{"compound": "GaP", "method": "PBEsol", "unit cell volume [Å³]": 160.6, "number of atoms in the cell": 8}
{"compound": "RbZn4P3", "space_group": "#123", "method": "LAK", "conventional cell volume (Z = 1) [Å³]": 170.2}
{"compound": "Ga2Al4As3N3", "space_group": "#156", "method": "r2SCAN", "cell volume [Å³]": 193.0, "number of atoms in the cell": 12}
{"compound": "Ti2VPtN", "space_group": "#123", "method": "vdW-DF-C09", "volume of the conventional unit cell [Å³]": 64.26, "number of atoms in the cell": 5}
{"compound": "Mg2Cd3Se5", "space_group": "#160", "method": "PET-OMAD-S (machine-learned potential)", "unit-cell volume (hexagonal axes) [Å³]": 820.4, "number of formula units Z": 3}
{"compound": "SrSnO", "space_group": "C2/m", "method": "r2SCAN", "unit-cell volume (144 atoms) [Å³]": 3416}
{"compound": "Sr2MnIrO6", "space_group": "I4/m", "method": "r²SCAN+U", "unit cell volume (Z = 2) [Å³]": 243.2}
{"compound": "LiLuPd2", "space_group": "#123", "method": "r2SCAN", "unit cell volume [Å³]": 66.88, "number of formula units Z": 1}
{"compound": "SrIrAl4", "space_group": "#51", "method": "r2SCAN", "volume of the unit cell [Å³]": 238.1, "number of formula units Z": 2}
{"compound": "Ti3ReRh2", "space_group": "P-3m1", "method": "r2SCAN", "volume of the unit cell [Å³]": 88.50, "number of formula units Z": 1, "volume per atom [Å³]": 14.75}
{"compound": "SrCaCo4N4", "space_group": "#97", "method": "HSEsol", "conventional cell volume [Å³]": 276.0, "number of formula units Z": 2}
{"compound": "Ag2ZnSiTe4", "space_group": "#82", "method": "r2SCAN", "unit-cell volume [Å³]": 478.1, "number of formula units Z": 2}
{"compound": "ZnAc2O4", "space_group": "I4/mmm", "method": "r2SCAN", "volume of the conventional unit cell (Z = 2) [Å³]": 224.8, "volume per atom [Å³]": 16.06}
{"compound": "Zr8N5", "space_group": "#115", "method": "PET-OMat-S (machine-learned potential)", "unit cell volume [Å³]": 195.2, "number of atoms in the cell": 13}
{"compound": "SnPb3S3Se", "space_group": "Pmmm", "method": "r²SCAN+SOC", "volume of the unit cell [Å³]": 213.1, "number of formula units Z": 1, "volume per atom [Å³]": 26.64}
{"compound": "BaSrZn", "space_group": "#123", "method": "PET-MAD-S 1.6 (machine-learned potential)", "volume of the unit cell (Z = 2) [Å³]": 241.7}
{"compound": "smithsonite (ZnCO3)", "space_group": "R-3c", "method": "r2SCAN", "cell volume V (hexagonal axes, Z = 6) [Å³]": 280.2}
{"compound": "PtHg2", "space_group": "#123", "method": "SCAN", "unit-cell volume (Z = 1) [Å³]": 65.64}
{"compound": "cubic AlLaO3", "space_group": "#221", "method": "r2SCAN", "unit cell volume (Z = 1) [Å³]": 54.31}
{"compound": "ZnTe", "space_group": "#181", "method": "HSE06", "unit cell volume (6 atoms) [Å³]": 156.8}
{"compound": "Co21Ge2B6", "space_group": "#225", "method": "r2SCAN", "unit cell volume (116 atoms) [Å³]": 1119}
{"compound": "La2Ni2SnSiC2", "space_group": "#99", "method": "WC", "conventional cell volume [Å³]": 138.9, "number of formula units Z": 1, "volume per atom [Å³]": 17.36}
{"compound": "TiSnSSe3", "space_group": "Cm", "method": "LDA", "unit-cell volume (Z = 2) [Å³]": 269.8}
{"compound": "Hf2TaSe6", "space_group": "#148", "method": "rev-vdW-DF2", "unit cell volume (hexagonal axes) [Å³]": 636.7, "number of formula units Z": 3, "volume per atom [Å³]": 23.58}
{"compound": "WIr5Al4", "space_group": "#123", "method": "PET-OMat-S (machine-learned potential)", "cell volume [Å³]": 139.8, "number of atoms in the cell": 10}
{"compound": "K2Pd(CN)4", "space_group": "#12", "method": "HSE06", "unit-cell volume [Å³]": 472.1, "number of formula units Z": 2, "volume per atom [Å³]": 21.46}
{"compound": "Hf2ZrS6", "space_group": "C2/m", "method": "SevenNet-l3i5+D3(BJ) (machine-learned potential)", "unit cell volume [Å³]": 392.3, "number of formula units Z": 2, "volume per atom [Å³]": 21.79}
{"compound": "NbWMn4", "space_group": "#186", "method": "r2SCAN", "cell volume (12 atoms) [Å³]": 168.2}
{"compound": "Cs2AgRhF6", "space_group": "Fm-3m", "method": "LAK", "unit-cell volume (Z = 4) [Å³]": 705.5}
{"compound": "AcSiS3", "space_group": "#14", "method": "r²SCAN+rVV10", "unit cell volume [Å³]": 489.6, "number of atoms in the cell": 20}
{"compound": "Pb3Hg3SeTe5", "space_group": "#8", "method": "PET-OMAD-S (machine-learned potential)", "cell volume [Å³]": 833.9, "number of formula units Z": 2}
{"compound": "TbPd4In3", "space_group": "#229", "method": "PBE", "unit cell volume [Å³]": 304.5, "number of formula units Z": 2}